DFT results

Crystal, Space group, Case, Functional, Remark, Result
K₂UO₂I₄, "C2/m, No. 12", -, r2SCAN+rVV10 shifted to the HSE06 gap, -, theoretical E_onset − E_g 0.03 eV; optical absorption edge at 10 μm⁻¹ (direct transitions only) 2.81 eV; α at 589 nm (direct transitions only) 0.00 per μm; photovoltaic efficiency limit of a 0.5 μm film from direct optical transitions 10.4 %
RaBiO₃, "I4/m, No. 87", -, HSE06, -, theoretical E_gap 0.47 eV
Au(100) (Fm3̄m)/SnO(001) (P4/nmm) contact, -, -, r2SCAN+rVV10 with HSE06 band edges, this method failed a lab check: a barrier's change between two metals on one substrate, φ_Bn -0.233 eV; φ_Bp 0.475 eV
K₂PdS₂(011), "Immm, No. 71", -, r2SCAN+rVV10, -, surface ionization energy 3.43 eV
Rb₃Pu₂TiSe₆, "C2/m, No. 12", -, r2SCAN+rVV10, -, occupied Ti 3d band centre relative to the VBM -2.14 eV; Se 4p electron count per atom (filled states) 4.8; occupied Se 4p band centre relative to the VBM -2.84 eV
BaTeO3, R3c, -, TASK, -, theoretical energy difference ΔE_g between the smallest direct and fundamental band gaps in TASK 0.00 eV
CaCu, "Cmcm, No. 63", at the lattice parameters of SrCu, r2SCAN, -, "DOS within ~0.2 eV of E_F 0.544 states/eV per atom; mean Fermi velocity ⟨v_F⟩ 5.650 10⁵ m/s; Drude ħω_p (rms average over x, y and z) 4.769 eV; ρ × λ (directional average) 15.40 10⁻¹⁶ Ω m²"
P-6m2 TaN(11-20) on R-3m B(10-11), -, -, r2SCAN+rVV10 with HSE06 band edges, this method failed a lab check: a barrier's change between two metals on one substrate, φ_Bn 1.32 eV; φ_Bp 0.74 eV
Hf₄SnPN₂, "P6̄m2, No. 187", -, r2SCAN, -, interband contribution to ε_2 at 0.5 eV 56; interband contribution to ε_2 at 0.75 eV 39; interband contribution to ε_2 at 1 eV 27; interband contribution to ε_2 at 1.25 eV 26; interband contribution to ε_2 at 1.5 eV 24; interband contribution to ε_2 at 2 eV 21
BaCuSi2P3, P21/m, "P vacancy, site 4f at 0.38 0.55 0.25, in the growth that favours it most", r2SCAN with HSE06 band edges, -, energy of formation for net charge +1 with the electron chemical potential at the VBM 1.17 eV
CuCN, "P6mm, No. 183", "(112̄0) biaxial strain, ε = -1.2%", BLYP, doubtful: it relaxed to a cell whose proportions differ from the given one's by over 8%, directional harmonic mean hole mass ⟨1/m_h*⟩⁻¹ 3.089 m0; strain energy per atom 4.587 meV per atom; mean in-plane stress σ_∥ (positive = tensile) -3.233 GPa
Ba3Ga2N4, Pnna, at 300 K, r2SCAN, -, κ_L along a in a single 100 nm grain 1.3 W/mK; κ_L along b in a single 100 nm grain 2.8 W/mK; κ_L ∥ c (within one 100 nm grain) 1.1 W/mK